With r²SCAN, we obtain for Ba2Sb2O2Te3 in C2/m a ⟨d_NN⟩ for Sb of 1.971 angstrom.